Simulation summary

We ran r²SCAN on a neutral Zn vacancy defect (Vac(Zn)) in intermetallic SmZn₁₂ (space group I4/mmm, no. 139) (at (0.25, 0.25, 0.25), Wyckoff 8f, μ_Zn at the Zn-rich limit) and found that its unrelaxed formation energy is 1.07 eV. We ran r²SCAN on a neutral O vacancy defect (Vac(O)) in SrAcAl₃O₇ (strontium actinium aluminum oxide) (space group Cmm2, no. 35) (lattice site 2a (0 0 0.66), μ_O at the O-rich limit) and found that its unrelaxed formation energy is 6.87 eV and its change of net moment is 0.0 μB. We ran r²SCAN on a neutral Cr vacancy defect (Vac(Cr)) in La₃CrWO₆S₃ (space group P6₃/m, no. 176) (chromium chemical potential at its upper limit) and found that its unrelaxed formation energy is 5.44 eV and its change of net moment is 2 μB. When a neutral Mn vacancy in L10 MnGa (space group P4/mmm) (Mn-rich) is calculated with r²SCAN, the unrelaxed formation energy is 1.01 eV and the change of net moment is 3.4 μB. We ran r²SCAN on a neutral Ba vacancy defect (Vac(Ba)) in BaLa₂MnS₅ (barium lanthanum manganese sulfide) (space group I4/mcm, no. 140) (barium chemical potential at its upper limit) and found that its unrelaxed formation energy is 7.48 eV and its change of net moment is 0.0 μB. When a neutral C vacancy defect (Vac(C)) in antiperovskite Co₃ZnC (carbon chemical potential at its upper limit) is calculated with r²SCAN, the unrelaxed formation energy is 0.25 eV and the change of net moment is 4.2 μB. We ran r²SCAN on a neutral B vacancy defect (Vac(B)) in tau-Co₂₃B₆ (boron chemical potential at its upper limit) and found that its unrelaxed formation energy is 1.67 eV and its change of net moment is 2.4 μB. We ran r²SCAN on a neutral P vacancy defect (Vac(P)) in Al₅P₃Se₃ (space group Pmm2, no. 25) (Wyckoff position 1c at (0.5, 0, 0.75), P-rich limit) and found that its unrelaxed formation energy is 5.09 eV and its change of net moment is 1 μB. When a neutral S vacancy defect (Vac(S)) in 2H-MoS₂ (sulfur chemical potential at its upper limit) is calculated with r2SCAN+rVV10, the unrelaxed formation energy is 3.22 eV and the change of net moment is 0.0 μB. We ran r²SCAN on a neutral Ni vacancy defect (Vac(Ni)) in NiRhP (nickel rhodium phosphide) (space group P4/nmm, no. 129) (nickel chemical potential at its upper limit) and found that its unrelaxed formation energy is 0.84 eV and its change of net moment is 0.0 μB. When a neutral La vacancy in LaNi2In (space group Pmma) (La-rich) is calculated with r²SCAN, the unrelaxed formation energy is 3.55 eV and the change of net moment is 0.0 μB. When a neutral P vacancy defect (Va(P)) in Mg₂VO₃(PO₄) (space group Cm, no. 8) (phosphorus chemical potential at its upper limit) is calculated with r²SCAN, the unrelaxed formation energy is 17.03 eV and the change of net moment is 1 μB. When a neutral B vacancy in YBO2Se (space group Cmc21) (B-rich) is calculated with r²SCAN, the unrelaxed formation energy is 10.97 eV. When a neutral O vacancy defect (Vac(O)) in Sr₂RhO₄ (strontium rhodium oxide) (space group I4₁/acd, no. 142) (at (0.2, 0.45, 0.12), Wyckoff 16f, μ_O at the O-rich limit) is calculated with r²SCAN, the unrelaxed formation energy is 3.16 eV and the change of net moment is 0.0 μB. We ran r²SCAN on a neutral O vacancy defect (Vac(O)) in Ba₂CaB₆O₁₂ (space group R3̄, no. 148) (at (0.04, 0.21, 0.41), Wyckoff 18f, μ_O at the O-rich limit) and found that its unrelaxed formation energy is 6.92 eV and its change of net moment is 0.0 μB. We ran r²SCAN on a neutral N vacancy defect (Vac(N)) in BaN₂ (barium nitride) (space group C2/c, no. 15) (nitrogen chemical potential at its upper limit) and found that its unrelaxed formation energy is 2.26 eV and its change of net moment is 2.4 μB. We ran r²SCAN on a neutral O vacancy defect (Vac(O)) in Sr₂FeCrAsO₃ (space group P4/nmm, no. 129) (Wyckoff position 2c at (0.25, 0.25, 0.57), O-rich limit) and found that its unrelaxed formation energy is 5.40 eV and its change of net moment is 0.2 μB. When a neutral Cr vacancy defect (Vac(Cr)) in tetragonal SrCrO₃ (chromium chemical potential at its upper limit) is calculated with r2SCAN+U (remark: Another defect let the crystal relax to a form that is 9 meV per atom lower, so the crystal may be unstable, though in a metal so small a gain may come from the sampling of k-points), the unrelaxed formation energy is 9.95 eV. We ran r²SCAN on a neutral P vacancy in Sr2P2S6 (space group P21/c) (P-rich) and found that its unrelaxed formation energy is 7.10 eV and its change of net moment is 1 μB. When a neutral vanadium vacancy defect (Va(V)) in B19 VPt (space group Pmma, no. 51) (vanadium chemical potential at its upper limit) is calculated with r²SCAN, the unrelaxed formation energy is 2.77 eV and the change of net moment is 1.7 μB. When a neutral Ga vacancy in Fe6GaSi (space group P4/mmm) (Ga-rich) is calculated with r²SCAN, the unrelaxed formation energy is 3.06 eV. We ran r²SCAN on a neutral Pt vacancy defect (Vac(Pt)) in Pt₂B (platinum boride) (space group P6₃/mmc, no. 194) (platinum chemical potential at its upper limit) (remark: Another defect let the crystal relax to a form that is 26 meV per atom lower, so the crystal is unstable at 0 K, and these numbers are for the undistorted form) and found that its unrelaxed formation energy is 1.55 eV and its change of net moment is 0.0 μB. We ran r²SCAN on a neutral O vacancy defect (Vac(O)) in KNO₂ (space group Cm, no. 8) (oxygen chemical potential at its upper limit) and found that its unrelaxed formation energy is 2.62 eV and its change of net moment is 2 μB. We ran r²SCAN on a neutral Au vacancy in Ba4MgAu (space group P-1) (Au-rich) and found that its unrelaxed formation energy is 1.86 eV. We ran r²SCAN on a neutral F vacancy defect (Vac(F)) in YBiO₂F₂ (space group P4̄m2, no. 115) (fluorine chemical potential at its upper limit) and found that its unrelaxed formation energy is 5.83 eV and its change of net moment is 1 μB. We ran r²SCAN on a neutral Ir vacancy defect (Vac(Ir)) in post-perovskite CaIrO₃ (iridium chemical potential at its upper limit) and found that its unrelaxed formation energy is 5.64 eV and its change of net moment is 1.4 μB. We ran r²SCAN on a neutral Be vacancy defect (Vac(Be)) in intermetallic CuBe (space group Pm3̄m, no. 221) (beryllium chemical potential at its upper limit) and found that its unrelaxed formation energy is 1.24 eV and its change of net moment is 0.0 μB. We ran r²SCAN on a neutral Mg vacancy defect (Vac(Mg)) in intermetallic NdMg₂Pd₉ (space group P4/mmm, no. 123) (magnesium chemical potential at its upper limit) and found that its unrelaxed formation energy is 3.21 eV and its change of net moment without 4f moments is 0.0 μB. We ran r²SCAN on a neutral U vacancy defect (Vac(U)) in alpha-Na₂UO₄ (uranium chemical potential at its upper limit) and found that its unrelaxed formation energy is 22.87 eV and its change of net moment is 0.0 μB. We ran r²SCAN on a neutral vanadium vacancy defect (Va(V)) in zircon ScVO₄ (vanadium chemical potential at its upper limit) and found that its unrelaxed formation energy is 16.75 eV and its change of net moment is 1 μB. When a neutral Li vacancy defect (Vac(Li)) in beta-Li₃TaO₄ (at (0.19, 0.12, 0.89), Wyckoff 8f, μ_Li at the Li-rich limit) is calculated with r²SCAN, the unrelaxed formation energy is 5.72 eV and the change of net moment is 1 μB. We ran r²SCAN on a neutral O vacancy in YTa7O19 (space group P-6c2) (site 4h at 1/3 2/3 0.17, O-rich) and found that its unrelaxed formation energy is 5.57 eV and its change of net moment is 0.0 μB.